First-principles data

At the r2SCAN level, Zr6CrBi2 (P-62m, hexagonal) shows a logarithmic derivative of the magnetic moment with respect to volume of 1.85 and a modulus of hydrostatic compression of 96.2 GPa.
According to r2SCAN, Ti2Pd3In2 (R-3m) has an average interband ε₂ between 800 and 2500 nm of 37.
According to r2SCAN+rVV10, Ca4BiSbN (I4mm, tetragonal) has a formation energy per atom of -1.16 eV atom⁻¹.
According to r2SCAN+D3(BJ), the InBSb2(11-20) surface (P3m1, trigonal) (4.0 Å film) (remark: doubtful: it includes the strain energy of another functional's geometry) has a γ_surf of 0.32 J/m^2.
According to r2SCAN, melt-quenched amorphous GeAsSe (atomic ratio Ge:As:Se = 43:17:40) (remark: a learned potential made the glass) has a static dielectric constant ε0 of 17.1.
According to r2SCAN, BaNi4Ga2 (P42/mnm) has a principal EFG component Vzz at the Ba site of 13.4 ×10²¹ V/m², a barium electric field gradient (EFG) asymmetry parameter of 0.33, an absolute value of the nuclear quadrupole coupling constant of barium of 76.4 MHz, a highest-frequency Ba NQR line of 38.9 MHz, a principal EFG component Vzz at the Ni site of 0.45 ×10²¹ V/m² and a nickel electric field gradient (EFG) asymmetry parameter of 0.87.
According to r2SCAN, AgTaS3 (Cmcm) has a reflectivity for light of wavelength 450 nm of 38 %, a reflectivity for light of wavelength 550 nm of 36 %, a reflectivity for light of wavelength 633 nm of 35 % and a reflectivity for light of wavelength 650 nm of 35 %.
At the r2SCAN level, Ta3Rh5 (Cmmm, orthorhombic) shows an elastic modulus c44 of 135 GPa, an elastic modulus c55 of 119 GPa and an elastic modulus c66 of 108 GPa.
According to r2SCAN, YSn3 (Cmcm, orthorhombic) has a CIE L* of 84, a color coordinate a* of 0.00, a color parameter b* of 5 and a C*ab of 5.
According to rVV10, Li4NI (P4/nmm, tetragonal) has a lowest ω_opt(Γ) (< 0 if imaginary) of -199.6 1/cm.
According to HSE06, Fe2SnBr6Cl2 (P-3, trigonal) has a calculated single-layer band gap of 2.23 eV.
According to r2SCAN and r2SCAN+rVV10, orthorhombic germanium(IV) sulfide (remark: signs depend on the cell's orientation) has a Pockels coefficient r51 of -3.60 pm/V, a Pockels coefficient r13 of -2.43 pm/V, a Pockels coefficient r33 of -2.16 pm/V, a Pockels coefficient r42 of 2.00 pm/V and a Pockels coefficient r23 of 1.59 pm/V.
According to SOGGA, Pb_Ta (site 2 of 2) in ordered Ta0.625Nb0.375C (P4/mmm, tetragonal) (1 in 10) has an energy of substitution of 7.84 eV.
At the HSE06+D3(BJ) level, Nb3TeSe8 (C2/m, monoclinic) shows an atomic volume of 21.5 Å^3/atom.
According to r2SCAN + spin-orbit coupling, Ni2RhZn (Cmmm, orthorhombic) has a Ni orbital magnetic moment (spin quantization axis along b) of 0.028 Bohr magnetons and an orbital magnetic moment of nickel with spins along the a axis of 0.025 Bohr magnetons.
At the r2SCAN level, Hf5Pd9P7 (Amm2, orthorhombic) shows a bulk elastic modulus of 160 GPa.
According to r2SCAN with HSE06 band edges, Eu_Tm in Ba2TmNbO6 (Fm-3m, cubic) (in the growth that favours it most) has a formation energy in the +2 charge state with the Fermi level at the valence band maximum of -1.76 eV, a formation energy in the +1 charge state with the Fermi level at the valence band maximum of -1.04 eV, a formation energy in the 0 charge state with the Fermi level at the valence band maximum of 0.13 eV, a formation energy in the -1 charge state with the Fermi level at the valence band maximum of 3.58 eV and a formation energy in the -2 charge state with the Fermi level at the valence band maximum of 8.29 eV.
According to r2SCAN+rVV10, the Pna2_1 ZnSiN2(010)/F-43m BN(110) interface, coincidence cell 2 has a work of separation of 0.996 J/m^2, a shortest interfacial contact distance of 1.49 Å and an interface dipole of -0.222 eV.
According to r2SCAN, LiUTiS4 (Imma, orthorhombic) has a principal EFG component Vzz at the Li site of -0.04 ×10²¹ V/m², a principal EFG component Vzz at the Ti site of -3.68 ×10²¹ V/m², a titanium electric field gradient (EFG) asymmetry parameter of 0.22, an absolute value of the nuclear quadrupole coupling constant of titanium of 22.0 MHz and a highest-frequency Ti NQR line of 4.69 MHz.
At the r2SCAN level, CuHg2AlS4 (I-4, tetragonal) shows a bulk elastic modulus of 71 GPa.
According to r2SCAN, Li2ScIrO6 (P2_1/c, monoclinic) has a plasma energy of 1.08 eV, an rms Fermi velocity ⟨v_F²⟩^(1/2) of 1.46 ×10⁵ m/s, a resistivity–mean free path product (ρλ) of 70.1 ×10⁻¹⁶ Ω m², a minimum plasma energy ħω_p of 0.68 eV, a Drude plasma energy (maximum over directions) of 1.31 eV and an electrical resistivity times electron mean free path (ρ·λ) for transport along the best axis of 50.1 ×10⁻¹⁶ Ω m².
At the r2SCAN+rVV10 level, cupric chloride (Pnnm, orthorhombic) shows a crystallographic density Dx of 3.52 g/cm³, an energy relative to the most stable decomposition products of 6 meV atom⁻¹ and a cohesive energy of 3.05 eV atom⁻¹. In the lab, CuCl2 (C2/m) shows a cohesive energy of 192.4 kcal/mol (298 K). In the lab, CuCl2 (monoclinic, C2/m) shows a density of 3.4 g/cm³ (298 K).
At the r2SCAN level, a-NiWTaB (atomic ratio Ni:W:Ta:B = 50:24:14:12) (remark: a learned potential made the glass; this method failed its lab check) shows a κe + κL at 100 K of 1.99 W/m-K, a κe + κL at 150 K of 2.84 W/m-K, a κe + κL at 200 K of 3.66 W/m-K, a κe + κL at 250 K of 4.46 W/m-K, a κe + κL at 400 K of 6.85 W/m-K and a κe + κL at 500 K of 8.46 W/m-K.
At the r2SCAN level, Ca6Au2Sn7 (C2/m, monoclinic) shows a N(EF) of 0.27 per eV per atom.
At the r2SCAN level, Sc2CrTeO8 (Cmmm, orthorhombic) (at 300 K) shows a phonon frequency below which 50% of the heat is carried of 99 1/cm and a phonon frequency below which 90% of the heat is carried of 257 1/cm.
At the LDA level, Ca2CdTe3 (P-3m1, trigonal) shows a me* of 0.34 m0.
At the r2SCAN+rVV10 level, ordered CdTe0.25Se0.75 (Pmm2, orthorhombic) shows an atomic volume of 29.9 Å^3/atom.
At the r2SCAN+rVV10 level, the (001) surface of AgBi2F12 (P-1) (ending in F over F and BiF) shows a local magnetic moment of the topmost Ag atoms of 0.60 Bohr magnetons.
According to r2SCAN+rVV10, Ba2Pd3AgSb4 (P-4m2, tetragonal) has a Fermi-level DOS projected onto Ba 5d orbitals (per eV per Ba atom) of 0.34, a Fermi-level DOS projected onto Pd 4d orbitals (per eV per Pd atom) of 0.31, a Fermi-level DOS projected onto Ag 4d orbitals (per eV per Ag atom) of 0.086, a Fermi-level DOS projected onto Sb 5s orbitals (per eV per Sb atom) of 0.042 and a Fermi-level DOS projected onto Sb 5p orbitals (per eV per Sb atom) of 0.53.
At the r2SCAN with HSE06 band edges level, Li_i in cubic dimagnesium stannide (in the growth that favours it most) shows a formation energy in the +1 charge state with the Fermi level at the valence band maximum of 0.03 eV and a formation energy in the 0 charge state with the Fermi level at the valence band maximum of 0.23 eV.
At the r2SCAN level, YPdAs (P63/mmc) shows a reflectivity for light of wavelength 450 nm of 41 %, a reflectivity for light of wavelength 550 nm of 48 %, a reflectivity for light of wavelength 633 nm of 51 % and a reflectivity for light of wavelength 650 nm of 51 %.
According to r2SCAN with HSE06 band edges, Si_i in 21R-carborundum (R3m, rhombohedral) (in the growth that favours it most) (remark: further charges may be stable) has a formation energy in the +4 charge state with the Fermi level at the valence band maximum of 2.45 eV, a formation energy in the +3 charge state with the Fermi level at the valence band maximum of 3.94 eV, a formation energy in the +2 charge state with the Fermi level at the valence band maximum of 4.92 eV, a formation energy in the +1 charge state with the Fermi level at the valence band maximum of 7.35 eV and a formation energy in the 0 charge state with the Fermi level at the valence band maximum of 9.75 eV.